| Compound | Space group | Theory | Result |
|---|---|---|---|
| Nb2MoGe2 | P4/mbm | r2SCAN | cell volume (Z = 2) 162.3 Å³; volume per atom 16.23 Å³ |
| monoclinic LuSmO$_3$ | No. 11 | PBE | cell volume 140.2 Å³; number of formula units Z 2 |
| monoclinic SnMgGe$_2$Sb$_4$ | No. 8 | LDA | unit-cell volume 401.2 Å³; number of formula units Z 2 |
| orthorhombic hafnium diselenide | No. 29 | PBEsol | volume of the conventional unit cell (Z = 4) 266.2 Å³ |
| HfVN2 | P63/mmc | r2SCAN | unit-cell volume (Z = 2) 85.76 Å³; volume per atom 10.72 Å³ |
| rhombohedral cesium manganese trichloride | No. 166 | r2SCAN+U+rVV10 | volume of the unit cell (hexagonal axes, Z = 9) 1238 Å³ |
| orthorhombic Ga$_2$Cu$_3$Pd$_3$ | No. 47 | r2SCAN+SOC | cell volume 107.2 Å³; number of atoms in the cell 8 |
| Ba3ZrO5 | I4/mcm | r2SCAN+rVV10 | unit-cell volume 661.0 Å³; number of formula units Z 4; volume per atom 18.36 Å³ |
| trigonal Cu$_2$Au$_3$ | No. 164 | r2SCAN | cell volume 83.31 Å³; number of formula units Z 1 |
| Pd4Ag2ZnGa | P4/mmm | r2SCAN+SOC | unit-cell volume 120.5 Å³; number of atoms in the cell 8 |
| orthorhombic Hf$_{35}$Al$_{12}$N$_{25}$ | No. 38 | r2SCAN | unit cell volume (144 atoms) 1979 Å³ |
| hexagonal NpK$_2$F$_6$ | No. 189 | r2SCAN | unit-cell volume 136.6 Å³; number of atoms in the cell 9 |
| monoclinic Pt$_2$Ag$_3$LiO$_6$ | No. 12 | HSE06 | cell volume (24 atoms) 301.9 Å³ |
| rhombohedral Hg$_2$K$_{12}$AsTe$_5$ | No. 166 | r2SCAN+rVV10 | cell volume V (hexagonal axes) 4836 Å³; number of formula units Z 6 |
| tetragonal Hg$_4$Te$_2$SeS | No. 121 | r2SCAN+rVV10 | unit-cell volume 494.1 Å³; number of formula units Z 2; volume per atom 30.88 Å³ |
| hexagonal NiZr$_2$P$_2$ | No. 194 | r2SCAN | conventional cell volume 160.5 Å³; number of atoms in the cell 10; volume per atom 16.05 Å³ |
| cubic KTO | - | revTPSS | unit-cell volume 64.15 Å³; number of atoms in the cell 5; volume per atom 12.83 Å³ |
| NbV2Se2 | I4/mmm | r2SCAN+rVV10 | unit cell volume (Z = 2) 176.7 Å³ |
| trigonal RbCsSeO$_3$ | No. 164 | r2SCAN | unit-cell volume 272.8 Å³; number of atoms in the cell 12; volume per atom 22.73 Å³ |
| tetragonal Zn$_2$Rb$_2$H$_4$ClF | No. 139 | PET-MAD-S 1.6 (machine-learned potential) | unit-cell volume 305.3 Å³; number of formula units Z 2 |
| trigonal PtLiTeO$_6$ | No. 163 | r2SCAN | volume of the conventional unit cell 208.1 Å³; number of formula units Z 2 |
| hexagonal W$_2$Nb$_3$Si$_3$C | No. 193 | r2SCAN | cell volume V (Z = 2) 252.7 Å³ |
| trigonal VZnAgF$_6$ | No. 163 | PBE+U | cell volume (Z = 2) 238.3 Å³ |
| triclinic NiMgLiTeO$_6$ | No. 1 | r2SCAN+U | unit cell volume 102.3 Å³; number of atoms in the cell 10 |
| Al3Nb3N8 | R-3m | PBE | cell volume (hexagonal axes, Z = 3) 462.0 Å³ |
| Nb4CuC3Sb | P3m1 | r2SCAN | conventional cell volume 124.1 Å³; number of atoms in the cell 9 |
| triclinic Co$_2$Ni$_3$Li$_2$O$_8$ | No. 2 | r2SCAN+U | cell volume V 135.3 Å³; number of atoms in the cell 15 |
| monoclinic W$_2$VS$_4$ | No. 12 | PET-OMat-S (machine-learned potential) | cell volume V (14 atoms) 226.4 Å³ |
| tetragonal AlNiRuNb | No. 119 | HSE06 | unit cell volume 110.9 Å³; number of atoms in the cell 8 |
| monoclinic Cd$_5$Zn$_2$Hf$_4$ | No. 10 | SevenNet-l3i5 (machine-learned potential) | unit cell volume 223.8 Å³; number of formula units Z 1 |
| rhombohedral Ge$_2$Si$_3$ | No. 160 | PBE | unit cell volume (hexagonal axes, 30 atoms) 647.9 Å³; volume per atom 21.60 Å³ |
| Ga4SbAs3 | P-43m | PET-MAD-S 1.6+D3(BJ) (machine-learned potential) | cell volume V (8 atoms) 191.1 Å³ |